Computed values

Mg1 O10 Zn1 Zr4 in Amm2, orthorhombic was studied in DFT-LDA, where its cell volume V (32 atoms) equals 421.0 Å³ and its volume per atom equals 13.16 Å³.